Formula; Space group; Theory; Unit cell volume (Z = 2) [Å³]
Zr6C5; C2/m; PBEsol; 306.8